Within r2SCAN, CaAu3AlSn (C2/c) is found to have an abs. cross section per particle volume (small sphere in water, 400–700 nm) of 15 μm²/μm³ and an abs. cross section per particle volume (small sphere in water, 700–1350 nm) of 3.3 μm²/μm³. Within r2SCAN, Ni5Rh2Zn (Fmmm) is found to have an abs. cross section per particle volume (small sphere in water, 400–700 nm) of 13 μm²/μm³ and an abs. cross section per particle volume (small sphere in water, 700–1350 nm) of 2.9 μm²/μm³.